Q: What does DFT (PBEsol) give for Ge7 Si9 in P3m1, #156?
A: The conventional cell volume (16 atoms) is 337.3 Å³ and the volume per atom is 21.08 Å³.

Q: What does r2SCAN meta-GGA give for In5As3S3 in Cm?
A: The unit cell volume is 617.8 Å³, the number of formula units Z is 2 and the volume per atom is 28.08 Å³.

Task: estimate the PET-MAD-S 1.6 (machine-learned potential) result for Al2 Ga1 P3 in P31m, #157.
Answer: unit cell volume 245.9 Å³ and number of atoms in the cell 12

Task: estimate the PET-OMat-S (machine-learned potential) result for Ti2Nb2CN3 in I4/mmm.
Answer: unit-cell volume (16 atoms) 168.7 Å³

Task: estimate the DFT-LDA result for Ra3SrO4 in Cmmm.
Answer: volume of the unit cell (Z = 2) 331.8 Å³

Task: estimate the HSE06 hybrid DFT result for C3 In2 N6 in R3̄c, #167.
Answer: volume of the conventional unit cell (hexagonal axes) 934.6 Å³ and number of formula units Z 6

Q: What does DFT (PBEsol) give for Al3 Mn4 Ni1 Ti2 in R3̄m, #166?
A: The unit cell volume (hexagonal axes, Z = 3) is 372.9 Å³.

Q: What does DFT (PBE) give for O3 Rb2 Th1 in C2/m, #12?
A: The volume of the conventional unit cell is 498.0 Å³, the number of atoms in the cell is 24 and the volume per atom is 20.75 Å³.

Task: estimate the HSE06 hybrid DFT result for Al1 Au1 Mg2 S4 in I4̄2m, #121.
Answer: unit cell volume (16 atoms) 348.0 Å³

Q: What does r2SCAN+rVV10 give for orthorhombic ZnGeN₂ in Pna2₁, #33?
A: The unit cell volume is 181.0 Å³ and the number of formula units Z is 4.

Task: estimate the HSE06 hybrid DFT result for Cu5 H10 K7 Si5 in P321, #150.
Answer: cell volume 645.6 Å³ and number of atoms in the cell 27

Q: What does Stillinger-Weber (force field) give for Cd5 Se6 Zn1 in P31m, #157?
A: The unit cell volume is 321.7 Å³ and the number of atoms in the cell is 12.

Q: What does r2SCAN meta-GGA give for Co2 Cu1 Fe2 Pt4 in C2/m, #12?
A: The unit cell volume is 241.6 Å³, the number of atoms in the cell is 18 and the volume per atom is 13.42 Å³.

Q: What does r2SCAN meta-GGA give for Li1 Te2 Ti1 in P3̄m1, #164?
A: The volume of the unit cell is 95.69 Å³, the number of atoms in the cell is 4 and the volume per atom is 23.92 Å³.

Q: What does r2SCAN meta-GGA give for Cd2 Hg2 S1 Se2 Te1 in P1, #1?
A: The cell volume V is 237.7 Å³ and the number of formula units Z is 1.

Task: estimate the DFT-LDA result for InAlPSb in R3m.
Answer: cell volume V (hexagonal axes) 635.9 Å³ and number of formula units Z 6

Task: estimate the MACE-MPA-0 (machine-learned potential) result for Ti2Si3C3Sn2 in R3m.
Answer: volume of the conventional unit cell (hexagonal axes) 468.8 Å³ and number of formula units Z 3

Q: What does r2SCAN meta-GGA give for IrRu4Ni3 in P2/m?
A: The unit cell volume (8 atoms) is 101.2 Å³.

Q: What does HSE06 hybrid DFT give for Ba2 Co1 Nb1 O6 in Fm3̄m, #225?
A: The cell volume V is 496.8 Å³ and the number of atoms in the cell is 40.

Q: What does BLYP give for Ca2SbNbO6 in P4/mmm?
A: The unit-cell volume (10 atoms) is 149.2 Å³ and the volume per atom is 14.92 Å³.

Task: estimate the MACE-MPA-0 (machine-learned potential) result for O9 Pb3 Sn1 Ti2 in Cm, #8.
Answer: cell volume V (Z = 2) 442.5 Å³

Task: estimate the r2SCAN meta-GGA result for ZrMnAu4 in C2/m.
Answer: volume of the conventional unit cell 215.0 Å³ and number of atoms in the cell 12

Task: estimate the r2SCAN meta-GGA result for KOCN in R3m.
Answer: unit cell volume (hexagonal axes, Z = 3) 237.6 Å³ and volume per atom 19.80 Å³

Q: What does r2SCAN meta-GGA give for Al2 Mg3 O6 in R3m, #160?
A: The conventional cell volume (hexagonal axes, Z = 3) is 344.1 Å³.

Task: estimate the r2SCAN meta-GGA result for RbSnI3 in Pnma.
Answer: cell volume V (Z = 4) 897.2 Å³

Task: estimate the r2SCAN meta-GGA result for Ga3 Nb1 in Pm3̄m, #221.
Answer: conventional cell volume (4 atoms) 63.48 Å³

Q: What does r2SCAN+rVV10 give for C₁₄H₁₀O₆U in C2/m, #12?
A: The volume of the conventional unit cell is 653.5 Å³ and the number of formula units Z is 2.

Task: estimate the HSE06 hybrid DFT result for Hg1 Pb1 S2 in P3m1, #156.
Answer: conventional cell volume (12 atoms) 365.4 Å³ and volume per atom 30.45 Å³

Q: What does DFT (PBEsol) give for Mn2 Mo1 Ni1 O6 in R3, #146?
A: The unit cell volume (hexagonal axes, Z = 3) is 291.1 Å³.

Task: estimate the SevenNet-0 (machine-learned potential) result for HfGeN2O in I4mm.
Answer: unit cell volume 155.4 Å³ and number of formula units Z 2

Task: estimate the DFT (PBEsol) result for Hf1 Sc2 Te4 in Cmmm, #65.
Answer: unit cell volume 373.4 Å³ and number of formula units Z 2

Q: What does r2SCAN meta-GGA give for Br1 Cu3 La4 Si3 in P6̄m2, #187?
A: The cell volume V is 256.9 Å³, the number of formula units Z is 1 and the volume per atom is 23.35 Å³.